Q: What does r²SCAN give for RbAsO2 (Pbcm)?
A: The G is 12.3 GPa, the Young's modulus (Y) is 30.9 GPa, the Poisson's coefficient ν is 0.26, the calculated density is 4.01 g/cc, the bulk modulus B is 18.3 GPa and the universal anisotropy factor AU is 6.0.

Q: What does r²SCAN give for TiVSe3 (R-3)?
A: The G is 46.8 GPa, the Young's modulus (Y) is 116 GPa, the Poisson's coefficient ν is 0.24, the calculated density is 5.40 g/cc, the bulk modulus B is 72.8 GPa and the universal anisotropy factor AU is 0.51.

Q: What does r2SCAN+rVV10 give for Y6Bi2As3Te (C2/m)?
A: The G is 47.8 GPa, the Young's modulus (Y) is 118 GPa, the Poisson's coefficient ν is 0.23, the calculated density is 6.62 g/cc, the bulk modulus B is 73.1 GPa and the universal anisotropy factor AU is 0.77.

Task: estimate the r2SCAN+rVV10 result for CaZn2F6 (P-31m).
Answer: G 32 GPa and Young's modulus (Y) 85 GPa

Task: estimate the r2SCAN+rVV10 result for Y6WTe2 (P-62m).
Answer: G 34.3 GPa, Young's modulus (Y) 86.4 GPa, Poisson's coefficient ν 0.26, calculated density 6.48 g/cc, bulk modulus B 58.9 GPa and universal anisotropy factor AU 0.51

Task: estimate the r²SCAN result for HfTi5C3 (C2/m).
Answer: G 111 GPa, Young's modulus (Y) 278 GPa, Poisson's coefficient ν 0.26, calculated density 6.11 g/cc, bulk modulus B 190 GPa and universal anisotropy factor AU 0.18

Task: estimate the r²SCAN result for VPd15Sn4 (P4/mmm).
Answer: G 65.3 GPa, Young's modulus (Y) 173 GPa, Poisson's coefficient ν 0.33, calculated density 11.2 g/cc, bulk modulus B 169 GPa and universal anisotropy factor AU 0.26

Q: What does r²SCAN give for CrIr5 (C2/m)?
A: The G is 213 GPa and the Young's modulus (Y) is 526 GPa.

Task: estimate the r²SCAN result for BaGe(SO4)2 (R-3m).
Answer: G 19.4 GPa, Young's modulus (Y) 52.8 GPa, Poisson's coefficient ν 0.36, calculated density 4.29 g/cc, bulk modulus B 61.6 GPa and universal anisotropy factor AU 2.2

Q: What does r²SCAN give for MgAl2B28 (P1)?
A: The G is 186 GPa, the Young's modulus (Y) is 423 GPa, the Poisson's coefficient ν is 0.14, the calculated density is 2.61 g/cc, the bulk modulus B is 194 GPa and the universal anisotropy factor AU is 0.28.
In experiments on Mg0.5AlB14 (alloy, MgAlB14 type, orthorhombic, Imma), the density is 2.6 g/cm³.

Task: estimate the r²SCAN result for ZrFe6Ge4 (R-3m).
Answer: G 61.1 GPa, Young's modulus (Y) 161 GPa, Poisson's coefficient ν 0.32, calculated density 7.92 g/cc, bulk modulus B 148 GPa and universal anisotropy factor AU 3.1

Q: What does r²SCAN give for CuScTeO6 (P42nm)?
A: The G is 89.6 GPa, the Young's modulus (Y) is 231 GPa, the Poisson's coefficient ν is 0.29, the calculated density is 5.53 g/cc, the bulk modulus B is 180 GPa and the universal anisotropy factor AU is 1.2.

Task: estimate the r²SCAN result for NaTiO(AsO4) (P21/c).
Answer: G 50.9 GPa, Young's modulus (Y) 128 GPa, Poisson's coefficient ν 0.25, calculated density 3.89 g/cc, bulk modulus B 81.6 GPa and universal anisotropy factor AU 0.74

Task: estimate the r²SCAN result for Y2Ni3IrSi4 (P-4m2).
Answer: G 86.1 GPa, Young's modulus (Y) 219 GPa, Poisson's coefficient ν 0.27, calculated density 7.29 g/cc, bulk modulus B 160 GPa and universal anisotropy factor AU 0.26

Task: estimate the r²SCAN result for Ir2PdAl3 (P4/mmm).
Answer: G 107 GPa, Young's modulus (Y) 276 GPa, Poisson's coefficient ν 0.29, calculated density 11.5 g/cc, bulk modulus B 214 GPa and universal anisotropy factor AU 0.53

Task: estimate the r²SCAN result for La2Ru12P7 (P-6).
Answer: G 106 GPa, Young's modulus (Y) 275 GPa, Poisson's coefficient ν 0.30, calculated density 9.24 g/cc, bulk modulus B 225 GPa and universal anisotropy factor AU 0.23